Calculations on Al substituting for Hf (10-fold site) in Hf3Te2 [I4/mmm] (16.7% Al) with r²SCAN+rVV10 yield a density of states N(E) averaged over approximately EF ± 0.4 eV of 0.514 states/eV per atom. Calculations on a neutral Bi vacancy in SrGaBi [Pnma] (24-atom cell) with r2SCAN yield a density of states N(E) averaged over approximately EF ± 0.4 eV of 0.244 states/eV per atom. With vdW-DF2, we obtain for tetragonal magnesium cadmium tin sulfide (Mg3CdSn2S6) [No. 99] a density of states N(E) averaged over approximately EF ± 0.4 eV of 0.064 states/eV per atom. Calculations on a neutral vacant Fe site in hexagonal iron cobalt silicide (FeCoSi) [No. 189] (27-site supercell) with MS-PBEl yield a density of states N(E) averaged over approximately EF ± 0.4 eV of 0.584 states/eV per atom, a spin polarization near the Fermi level of -49.29 %, a net spin magnetization integrated over the cell of 24.68 μ_B and a largest on-site spin moment of 2.653 μ_B. With LDA, we obtain for hexagonal niobium molybdenum selenide (NbMo3Se8) [No. 187] a density of states N(E) averaged over approximately EF ± 0.4 eV of 0.234 states/eV per atom. With r²SCAN+SOC, we obtain for YbPdTl [P31m] a density of states N(E) averaged over approximately EF ± 0.4 eV of 3.323 states/eV per atom. With r2SCAN, we obtain for monoclinic intermetallic ScAu6Zn [No. 8] a density of states N(E) averaged over approximately EF ± 0.4 eV of 0.444 states/eV per atom. Calculations on tetragonal barium gold aluminum arsenide (Ba2Au3Al4As) [No. 115] with TM yield a density of states N(E) averaged over approximately EF ± 0.4 eV of 0.521 states/eV per atom. Calculations on a Cu-on-Ni substitution (5-fold site) in monoclinic hafnium titanium nickel silicide (HfTi2Ni2Si3) [No. 6] (1 of 8 replaced) with r²SCAN-L yield a density of states N(E) averaged over approximately EF ± 0.4 eV of 0.810 states/eV per atom. With LDA, we obtain for hexagonal zirconium titanium telluride (ZrTiTe2) [No. 187] (periodic 1/1 multilayer) a density of states N(E) averaged over approximately EF ± 0.4 eV of 0.460 states/eV per atom. Calculations on a Ni-on-Fe substitution in D019 GaFe3 (1 of 18 replaced) with HSE06 yield a density of states N(E) averaged over approximately EF ± 0.4 eV of 0.374 states/eV per atom, a spin polarization near the Fermi level of -39.64 %, a net spin magnetization integrated over the cell of 47.11 μ_B and a largest on-site spin moment of 3.021 μ_B. With r²SCAN+SOC, we obtain for a Ta-on-Hf substitution in trigonal ZrHfAsP [No. 164] (1 of 8 replaced) a density of states N(E) averaged over approximately EF ± 0.4 eV of 0.265 states/eV per atom. Calculations on monoclinic calcium zirconium bismuth oxide (Ca2ZrBiO6) [No. 14] with r2SCAN yield a density of states N(E) averaged over approximately EF ± 0.4 eV of 0.210 states/eV per atom. With LDA, we obtain for cubic chromium zinc selenide (CrZn3Se4) [No. 215] (spin-unpolarized) a density of states N(E) averaged over approximately EF ± 0.4 eV of 1.356 states/eV per atom. Calculations on Hf substituting for Nb in Ti3Ta4NbC4 [P3m1] (1 in 4) with r2SCAN yield a density of states N(E) averaged over approximately EF ± 0.4 eV of 0.621 states/eV per atom. With PBEsol, we obtain for cubic nickel silicide (Ni7Si) [No. 225] a density of states N(E) averaged over approximately EF ± 0.4 eV of 1.284 states/eV per atom and a largest on-site spin moment of 0.498 μ_B.